Computed values

crystal, symmetry, system, theory, BEEF-vdW energy relative to the mixture of competing phases [meV atom⁻¹]
YMoAlC, "C2/c, monoclinic", compare: mixture, BEEF-vdW against the same mixture relaxed again, 9